First-principles data

crystal; symmetry; measured; functional; result
tetragonal Mg2Ni2PdSc5; P4/mbm, No. 127; -; r2SCAN; "energy above hull (E_hull) 4 meV/atom; energy of cohesion 4.10 eV per atom; density of states at the Fermi level 0.64 per eV per atom; band-structure Sommerfeld coefficient γ_band 15.0 mJ/(mol K²); density 4.20 g/cc"
tetragonal Ag3Ba2Bi4Sc; P-4m2, No. 115; -; r²SCAN+rVV10; "energy above hull (E_hull) 85 meV/atom; energy of cohesion 3.41 eV per atom; density of states at the Fermi level 0.42 per eV per atom; band-structure Sommerfeld coefficient γ_band 9.9 mJ/(mol K²); density 8.29 g/cc; ΔHf (incl. SOC) -0.548 eV per atom"
triclinic As3Cu4O12Pb; P-1, No. 2; -; r2SCAN; "energy above hull (E_hull) 3 meV/atom; energy of cohesion 4.19 eV per atom; density of states at the Fermi level 0.13 per eV per atom; band-structure Sommerfeld coefficient γ_band 6.0 mJ/(mol K²); density 5.85 g/cc; ΔHf (incl. SOC) -1.120 eV per atom"
hexagonal Ca7Cu3; P63mc, No. 186; -; r2SCAN; "energy above hull (E_hull) 42 meV/atom; energy of cohesion 2.66 eV per atom; density of states at the Fermi level 0.70 per eV per atom; band-structure Sommerfeld coefficient γ_band 16.5 mJ/(mol K²); density 2.56 g/cc"
hexagonal Al6Ga2Ir; P-62m, No. 189; -; r2SCAN; "energy above hull (E_hull) 63 meV/atom; energy of cohesion 4.09 eV per atom; density of states at the Fermi level 0.26 per eV per atom; band-structure Sommerfeld coefficient γ_band 5.40 mJ/(mol K²); density 5.54 g/cc; ΔHf (incl. SOC) -0.268 eV per atom"
rhombohedral ClIrLa2; R-3m, No. 166; -; r²SCAN+rVV10; "energy above hull (E_hull) 0.0 meV/atom; energy of cohesion 5.86 eV per atom; density of states at the Fermi level 0.33 per eV per atom; band-structure Sommerfeld coefficient γ_band 3.08 mJ/(mol K²); density 7.51 g/cc; ΔHf (incl. SOC) -1.498 eV per atom"
tetragonal Ag5Mg4Zn; P4/mmm, No. 123; -; r2SCAN; "energy above hull (E_hull) 5 meV/atom; energy of cohesion 2.44 eV per atom; density of states at the Fermi level 0.26 per eV per atom; band-structure Sommerfeld coefficient γ_band 6.2 mJ/(mol K²); density 6.67 g/cc"
orthorhombic Au3Ga2Sn; Pmma, No. 51; -; r2SCAN; "energy above hull (E_hull) 77 meV/atom; energy of cohesion 3.31 eV per atom; density of states at the Fermi level 0.31 per eV per atom; band-structure Sommerfeld coefficient γ_band 4.38 mJ/(mol K²); density 11.48 g/cc; ΔHf (incl. SOC) -0.121 eV per atom"
orthorhombic Ba3Ga8; Immm, No. 71; -; r2SCAN; "energy above hull (E_hull) 15 meV/atom; energy of cohesion 3.15 eV per atom; density of states at the Fermi level 0.37 per eV per atom; band-structure Sommerfeld coefficient γ_band 9.6 mJ/(mol K²); density 5.67 g/cc"
rhombohedral Br6CuNa2Sn; R3, No. 146; -; r²SCAN+rVV10; "energy above hull (E_hull) 55 meV/atom; energy of cohesion 2.93 eV per atom; density of states at the Fermi level 0.22 per eV per atom; band-structure Sommerfeld coefficient γ_band 5.1 mJ/(mol K²); density 4.26 g/cc; ΔHf (incl. SOC) -1.048 eV per atom"
cubic CuSe; F-43m, No. 216; "CuSe (P63/mmc): cohesive energy 603 kJ/mol (heats of formation); CuSe (klockmannite (α), P63/mmc): density 5.99 g/cm³"; r2SCAN; "energy above hull (E_hull) 15 meV/atom; energy of cohesion 3.40 eV per atom; density of states at the Fermi level 0.81 per eV per atom; band-structure Sommerfeld coefficient γ_band 3.82 mJ/(mol K²); density 5.88 g/cc"
Ba2PtCu6Ga; R-3m; -; r2SCAN; "energy above hull (E_hull) 93 meV/atom; energy of cohesion 3.80 eV per atom; density of states at the Fermi level 0.36 per eV per atom; band-structure Sommerfeld coefficient γ_band 8.4 mJ/(mol K²); density 7.72 g/cc; ΔHf (incl. SOC) -0.200 eV per atom"
tetragonal AlPd2SrZn; I-4m2, No. 119; -; r2SCAN; "energy above hull (E_hull) 68 meV/atom; energy of cohesion 3.66 eV per atom; density of states at the Fermi level 0.39 per eV per atom; band-structure Sommerfeld coefficient γ_band 4.60 mJ/(mol K²); density 6.52 g/cc"
orthorhombic MgPt2Zn5; Immm, No. 71; -; r2SCAN; "energy above hull (E_hull) 99 meV/atom; energy of cohesion 2.95 eV per atom; density of states at the Fermi level 0.29 per eV per atom; band-structure Sommerfeld coefficient γ_band 5.52 mJ/(mol K²); density 9.51 g/cc; ΔHf (incl. SOC) -0.380 eV per atom"
Pd6Ag2S; Fm-3m; -; r2SCAN; "energy above hull (E_hull) 0.0 meV/atom; energy of cohesion 3.86 eV per atom; density of states at the Fermi level 0.30 per eV per atom; band-structure Sommerfeld coefficient γ_band 6.39 mJ/(mol K²); density 10.2 g/cc"
tetragonal Au4Ge3InSr2; P-4m2, No. 115; -; r2SCAN; "energy above hull (E_hull) 8 meV/atom; energy of cohesion 3.67 eV per atom; density of states at the Fermi level 0.38 per eV per atom; band-structure Sommerfeld coefficient γ_band 8.9 mJ/(mol K²); density 9.68 g/cc; ΔHf (incl. SOC) -0.557 eV per atom"
La2Mg4PtAu; Amm2; -; r2SCAN; "energy above hull (E_hull) 1 meV/atom; energy of cohesion 3.63 eV per atom; density of states at the Fermi level 0.50 per eV per atom; band-structure Sommerfeld coefficient γ_band 9.52 mJ/(mol K²); density 6.61 g/cc; ΔHf (incl. SOC) -0.653 eV per atom"
orthorhombic Al5GaNi6; Cmmm, No. 65; -; r2SCAN; "energy above hull (E_hull) 5 meV/atom; energy of cohesion 4.69 eV per atom; density of states at the Fermi level 0.39 per eV per atom; band-structure Sommerfeld coefficient γ_band 11.0 mJ/(mol K²); density 6.55 g/cc"
trigonal As3La2Sr; P-3m1, No. 164; -; r²SCAN+rVV10; "energy above hull (E_hull) 103 meV/atom; energy of cohesion 4.82 eV per atom; density of states at the Fermi level 0.84 per eV per atom; band-structure Sommerfeld coefficient γ_band 11.94 mJ/(mol K²); density 5.43 g/cc"
cubic BiIn; Fm-3m, No. 225; -; r²SCAN+rVV10; "energy above hull (E_hull) 60 meV/atom; energy of cohesion 2.58 eV per atom; density of states at the Fermi level 0.61 per eV per atom; band-structure Sommerfeld coefficient γ_band 2.88 mJ/(mol K²); density 8.94 g/cc; ΔHf (incl. SOC) -0.024 eV per atom"
monoclinic La2PtSi2; C2/m, No. 12; -; r2SCAN; "energy above hull (E_hull) 70 meV/atom; energy of cohesion 5.59 eV per atom; density of states at the Fermi level 0.59 per eV per atom; band-structure Sommerfeld coefficient γ_band 6.95 mJ/(mol K²); density 7.55 g/cc; ΔHf (incl. SOC) -1.009 eV per atom"
monoclinic Ag3MgPd6; P21/m, No. 11; -; r2SCAN; "energy above hull (E_hull) 21 meV/atom; energy of cohesion 3.71 eV per atom; density of states at the Fermi level 0.49 per eV per atom; band-structure Sommerfeld coefficient γ_band 11.6 mJ/(mol K²); density 10.44 g/cc"
tetragonal RuTiZr; P4/nmm, No. 129; -; r2SCAN; "energy above hull (E_hull) 93 meV/atom; energy of cohesion 6.02 eV per atom; density of states at the Fermi level 0.95 per eV per atom; band-structure Sommerfeld coefficient γ_band 6.75 mJ/(mol K²); density 7.76 g/cc"
orthorhombic Fe5PtTi6; Cmmm, No. 65; -; r2SCAN; "energy above hull (E_hull) 17 meV/atom; energy of cohesion 5.12 eV per atom; density of states at the Fermi level 0.63 per eV per atom; band-structure Sommerfeld coefficient γ_band 17.8 mJ/(mol K²); density 7.62 g/cc; ΔHf (incl. SOC) -0.363 eV per atom"
Sc2RhPd; P4/mmm; -; r2SCAN; "energy above hull (E_hull) 6 meV/atom; energy of cohesion 5.38 eV per atom; density of states at the Fermi level 0.52 per eV per atom; band-structure Sommerfeld coefficient γ_band 4.88 mJ/(mol K²); density 7.22 g/cc"
Ce2Co15Al2; R-3m; -; r2SCAN; "energy above hull (E_hull) 44 meV/atom; energy of cohesion 4.64 eV per atom; density of states at the Fermi level 0.74 per eV per atom; band-structure Sommerfeld coefficient γ_band 33.4 mJ/(mol K²); density 8.19 g/cc"
monoclinic Sc3SeTe2; C2/m, No. 12; -; r2SCAN; "energy above hull (E_hull) 63 meV/atom; energy of cohesion 4.65 eV per atom; density of states at the Fermi level 0.40 per eV per atom; band-structure Sommerfeld coefficient γ_band 5.70 mJ/(mol K²); density 5.46 g/cc; ΔHf (incl. SOC) -1.451 eV per atom"
orthorhombic Ag5La6; Immm, No. 71; -; r2SCAN; "energy above hull (E_hull) 66 meV/atom; energy of cohesion 3.63 eV per atom; density of states at the Fermi level 1.11 per eV per atom; band-structure Sommerfeld coefficient γ_band 28.7 mJ/(mol K²); density 7.05 g/cc"
orthorhombic Na3O4Zn2; Pnnm, No. 58; -; r2SCAN; "energy above hull (E_hull) 62 meV/atom; energy of cohesion 3.39 eV per atom; density of states at the Fermi level 0.40 per eV per atom; band-structure Sommerfeld coefficient γ_band 8.46 mJ/(mol K²); density 3.95 g/cc"
tetragonal BBaGaIr2; I4mm, No. 107; -; r2SCAN; "energy above hull (E_hull) 28 meV/atom; energy of cohesion 5.66 eV per atom; density of states at the Fermi level 0.13 per eV per atom; band-structure Sommerfeld coefficient γ_band 1.60 mJ/(mol K²); density 10.01 g/cc; ΔHf (incl. SOC) -0.581 eV per atom"
trigonal CCrGaTa; P-3m1, No. 164; -; r2SCAN; "energy above hull (E_hull) 81 meV/atom; energy of cohesion 5.80 eV per atom; density of states at the Fermi level 0.32 per eV per atom; band-structure Sommerfeld coefficient γ_band 3.00 mJ/(mol K²); density 9.84 g/cc; ΔHf (incl. SOC) -0.328 eV per atom"
monoclinic La6PtRh3; P21/m, No. 11; -; r2SCAN; "energy above hull (E_hull) 17 meV/atom; energy of cohesion 5.33 eV per atom; density of states at the Fermi level 0.72 per eV per atom; band-structure Sommerfeld coefficient γ_band 17.0 mJ/(mol K²); density 7.67 g/cc; ΔHf (incl. SOC) -0.764 eV per atom"